Simulation summary

[HSE06] Ba1 La3 Mn4 O12 in Im3̄m, #229: calculated band gap = 0.00 eV